Crystal, Symmetry, System, Theory, Result
YNiF5, C2/c, -, r2SCAN+U, elastic tensor component C46 -10.2 GPa
trigonal LaMgNi2Ga2, No. 164, external pressure of 6 GPa, DFT-HSE06, min. optical phonon freq. at Γ (imag. as negative) 102.5 1/cm